{"compound": "Ti5Ga6", "space_group": "Immm", "method": "r2SCAN meta-GGA", "volume of the unit cell [Å³]": 352.2, "number of atoms in the cell": 22}
{"compound": "CaCoAuSi2", "space_group": "I-4m2, no. 119", "method": "r2SCAN meta-GGA", "volume of the unit cell [Å³]": 169.5, "number of formula units Z": 2, "volume per atom [Å³]": 16.95}
{"compound": "Mg4LaZn3", "space_group": "P4/mmm", "method": "DFT (PBEsol)", "volume of the unit cell (Z = 1) [Å³]": 175.5}
{"compound": "cubic perovskite BaNbO3", "space_group": "Pm-3m, no. 221", "method": "r2SCANh", "volume of the unit cell (5 atoms) [Å³]": 68.35, "volume per atom [Å³]": 13.67}
{"compound": "CoNiAl2", "space_group": "P4/mmm", "method": "PET-OMAD-S (machine-learned potential)", "volume of the unit cell (4 atoms) [Å³]": 46.00, "volume per atom [Å³]": 11.50}
{"compound": "In2Mo3O12 (indium molybdate)", "space_group": "Pbcn, no. 60", "method": "r2SCAN+U", "volume of the unit cell (68 atoms) [Å³]": 1261, "volume per atom [Å³]": 18.55}
{"compound": "TiNb2Si2C5", "space_group": "P3m1, no. 156", "method": "HSE06 hybrid DFT", "volume of the unit cell (Z = 1) [Å³]": 122.7, "volume per atom [Å³]": 12.27}
{"compound": "NiPd2B", "space_group": "Pnma, no. 62", "method": "r2SCAN meta-GGA", "volume of the unit cell (16 atoms) [Å³]": 185.6}
{"compound": "BaSr3Pd", "space_group": "I4mm, no. 107", "method": "r2SCAN+D3(BJ)-ATM", "volume of the unit cell [Å³]": 468.6, "number of atoms in the cell": 10, "volume per atom [Å³]": 46.86}
{"compound": "PbGe2Si5", "space_group": "Pmm2", "method": "r2SCAN meta-GGA", "volume of the unit cell (8 atoms) [Å³]": 182.3, "volume per atom [Å³]": 22.79}
{"compound": "IrSn", "space_group": "Pm-3m", "method": "HSE06 hybrid DFT", "volume of the unit cell [Å³]": 34.37, "number of atoms in the cell": 2}
{"compound": "NaLiWO4", "space_group": "R3, no. 146", "method": "DFT (PBEsol)", "remark": "doubtful: the cell isn't fully relaxed", "volume of the unit cell (hexagonal axes) [Å³]": 1992, "number of atoms in the cell": 126, "volume per atom [Å³]": 15.81}
{"compound": "K3La3HfTe8", "space_group": "R-3m", "method": "r2SCAN+rVV10", "volume of the unit cell (hexagonal axes, Z = 3) [Å³]": 1773}
{"compound": "Sc2HBr3", "space_group": "C2/m, no. 12", "method": "r2SCAN+rVV10", "volume of the unit cell [Å³]": 562.1, "number of atoms in the cell": 24}
{"compound": "Pt2HgTe3", "space_group": "P-3m1", "method": "DFT (PBEsol)", "volume of the unit cell (12 atoms) [Å³]": 290.5, "volume per atom [Å³]": 24.21}
{"compound": "Ru4IrCu3Al6", "space_group": "Amm2", "method": "r2SCAN meta-GGA", "volume of the unit cell [Å³]": 367.6, "number of formula units Z": 2, "volume per atom [Å³]": 13.13}
{"compound": "Zn2SnO4 (zinc orthostannate)", "space_group": "R-3, no. 148", "method": "r2SCAN meta-GGA", "volume of the unit cell (hexagonal axes, 126 atoms) [Å³]": 1630, "volume per atom [Å³]": 12.94}
{"compound": "Nb3Pt2", "space_group": "I4/mmm, no. 139", "method": "r2SCAN meta-GGA", "volume of the unit cell [Å³]": 166.1, "number of atoms in the cell": 10}
{"compound": "KNaSr2Br6", "space_group": "R3", "method": "r2SCAN meta-GGA", "volume of the unit cell (hexagonal axes) [Å³]": 1093, "number of formula units Z": 3, "volume per atom [Å³]": 36.44}
{"compound": "Sn2GeSi", "space_group": "R3m, no. 160", "method": "PET-OMat-S+D3(BJ) (machine-learned potential)", "volume of the unit cell (hexagonal axes) [Å³]": 336.3, "number of formula units Z": 3}
{"compound": "Rb2PoCl6", "space_group": "Fm-3m, no. 225", "method": "PBEsol+SOC", "volume of the unit cell (36 atoms) [Å³]": 1102, "volume per atom [Å³]": 30.62}
{"compound": "BaSrCa2Au4Ag4", "space_group": "C2/m, no. 12", "method": "DFT (PBEsol)", "volume of the unit cell [Å³]": 578.4, "number of formula units Z": 2}
{"compound": "RuCuNiAl3", "space_group": "P3m1", "method": "PET-OMat-S (machine-learned potential)", "volume of the unit cell [Å³]": 77.73, "number of atoms in the cell": 6}
{"compound": "Ta2NbPO10", "space_group": "Pmm2, no. 25", "method": "DFT (PBEsol)", "volume of the unit cell [Å³]": 159.4, "number of formula units Z": 1}